DFT results

crystal; symmetry; theory; result
δ-niobium nitride; -; RPBE; "unit cell volume 88.06 Å³; number of formula units Z 4; volume per atom 11.01 Å³"
Ga4Co8Fe3Sc; No. 166; GGA-PBE; "unit cell volume (hexagonal axes) 579.8 Å³; number of atoms in the cell 48"